{"formula": "Nb4MnSi3", "sg": "I4/mcm, tetragonal", "xc": "r2SCAN", "average Bader volume of Nb [Å3]": 14.7, "average Bader volume of Mn [Å3]": 12.1, "average Bader volume of Si [Å3]": 17.1}
{"formula": "SrMnGaP", "sg": "P4/nmm", "xc": "r2SCAN+rVV10", "average Bader volume of Sr [Å3]": 20.1, "average Bader volume of Mn [Å3]": 12.4, "average Bader volume of Ga [Å3]": 28.5, "average Bader volume of P [Å3]": 27.2}
{"formula": "Ba2Au3Sn4Bi", "sg": "P-4m2, tetragonal", "xc": "r2SCAN", "average Bader volume of Ba [Å3]": 28.3, "average Bader volume of Au [Å3]": 29.4, "average Bader volume of Sn [Å3]": 26.2, "average Bader volume of Bi [Å3]": 31.5}
{"formula": "Li2SnVBr6", "sg": "R3, rhombohedral", "xc": "r2SCAN+U+rVV10", "average Bader volume of Li [Å3]": 3.9, "average Bader volume of Sn [Å3]": 23.3, "average Bader volume of V [Å3]": 12.6, "average Bader volume of Br [Å3]": 35.8}
{"formula": "Rb2FeGaSe4", "sg": "Fddd, orthorhombic", "xc": "r2SCAN+rVV10", "average Bader volume of Rb [Å3]": 29.6, "average Bader volume of Fe [Å3]": 13.1, "average Bader volume of Ga [Å3]": 14.0, "average Bader volume of Se [Å3]": 39.1}
{"formula": "Ca2ZnBi2", "sg": "P2_1/c, monoclinic", "xc": "r2SCAN+rVV10", "average Bader volume of Ca [Å3]": 15.6, "average Bader volume of Zn [Å3]": 19.4, "average Bader volume of Bi [Å3]": 47.8}
{"formula": "Ag4BrClF2", "sg": "Pmmn", "xc": "r2SCAN", "average Bader volume of Ag [Å3]": 20.2, "average Bader volume of Br [Å3]": 30.0, "average Bader volume of Cl [Å3]": 26.2, "average Bader volume of F [Å3]": 14.0}
{"formula": "La7BBr12", "sg": "R-3", "xc": "r2SCAN+rVV10", "average Bader volume of La [Å3]": 24.0, "average Bader volume of B [Å3]": 25.5, "average Bader volume of Br [Å3]": 39.4}
{"formula": "C12H20N14Ni", "sg": "P-1, triclinic", "xc": "r2SCAN+rVV10", "average Bader volume of Ni [Å3]": 9.2, "average Bader volume of C [Å3]": 7.2, "average Bader volume of N [Å3]": 13.3, "average Bader volume of H [Å3]": 5.4}
{"formula": "C12H22Au2Cl6F4P2", "sg": "C2/m, monoclinic", "xc": "r2SCAN+rVV10", "average Bader volume of Au [Å3]": 31.4, "average Bader volume of C [Å3]": 8.6, "average Bader volume of P [Å3]": 11.2, "average Bader volume of H [Å3]": 6.4, "average Bader volume of Cl [Å3]": 31.3, "average Bader volume of F [Å3]": 14.5}
{"formula": "Ba3Cu2", "sg": "P4/mbm, tetragonal", "xc": "r2SCAN", "average Bader volume of Ba [Å3]": 37.5, "average Bader volume of Cu [Å3]": 35.0}
{"formula": "HfZr2NiPd3As4", "sg": "Pm", "xc": "r2SCAN", "average Bader volume of Hf [Å3]": 13.8, "average Bader volume of Zr [Å3]": 14.0, "average Bader volume of Ni [Å3]": 13.1, "average Bader volume of Pd [Å3]": 18.2, "average Bader volume of As [Å3]": 21.1}
{"formula": "Sr2Ag2Sn", "sg": "C2/c, monoclinic", "xc": "r2SCAN", "average Bader volume of Sr [Å3]": 21.0, "average Bader volume of Ag [Å3]": 28.8, "average Bader volume of Sn [Å3]": 39.5}
{"formula": "SrAgP", "sg": "I4_1md, tetragonal", "xc": "r2SCAN", "average Bader volume of Sr [Å3]": 19.2, "average Bader volume of Ag [Å3]": 23.7, "average Bader volume of P [Å3]": 28.1}
{"formula": "Rh5Sb", "sg": "Cmmm, orthorhombic", "xc": "r2SCAN", "average Bader volume of Rh [Å3]": 14.5, "average Bader volume of Sb [Å3]": 15.1}
{"formula": "Lu(IO3)F2", "sg": "C2, monoclinic", "xc": "r2SCAN", "average Bader volume of Lu [Å3]": 11.5, "average Bader volume of I [Å3]": 14.4, "average Bader volume of O [Å3]": 13.4, "average Bader volume of F [Å3]": 12.8}